Computed values

## MgZrPdAu in F-43m
DFT-r2SCAN results
cell volume: 288.3 Å³
number of formula units Z: 4

## CaZn2NSb in Pmmm
PET-OMAD-S (machine-learned potential) results
cell volume V: 86.92 Å³
number of formula units Z: 1

## V2MoO6 in P4_2/mnm, no. 136
MACE-MPA-0 (machine-learned potential) results
remark: doubtful: it relaxed to a cell whose proportions differ from the given one's by over 8%
volume of the unit cell (Z = 2): 197.3 Å³

## SnO2 in I4/mmm, no. 139
PET-OMat-S (machine-learned potential) results
unit cell volume (24 atoms): 719.4 Å³

## LaAlAs2 in I-42d, no. 122
HSE06+D3 results
volume of the unit cell (Z = 4): 375.2 Å³
volume per atom: 23.45 Å³

## CdCuGeSiO6 in R3, no. 146
DFT-r2SCAN results
unit cell volume (hexagonal axes): 304.0 Å³
number of atoms in the cell: 30

## MgSn in P-6m2, no. 187
DFT-r2SCAN results
cell volume: 48.13 Å³
number of atoms in the cell: 2

## Ba2SrTi2O7 in Fmm2
DFT-HSE06 results
unit cell volume: 664.3 Å³
number of formula units Z: 4